Computed values

1. cubic La$_{3}$Rh$_{4}$Sn$_{13}$ [Pm$\bar{3}$n]: DFT-r2SCAN average Bader volume of La 22.4 Å^3, average Bader volume of Rh 20.9 Å^3, average Bader volume of Sn 24.7 Å^3
2. hexagonal Rb$_{2}$Se$_{2}$ [P$\bar{6}$2m]: r2SCAN+rVV10 average Bader volume of Rb 30.4 Å^3, average Bader volume of Se 42.3 Å^3
3. tetragonal TiPd$_{4}$ [I4/m]: DFT-r2SCAN average Bader volume of Ti 9.7 Å^3, average Bader volume of Pd 16.2 Å^3
4. orthorhombic Hf$_{2}$FeB$_{2}$ [Cmmm]: DFT-r2SCAN average Bader volume of Hf 12.5 Å^3, average Bader volume of Fe 15.8 Å^3, average Bader volume of B 10.5 Å^3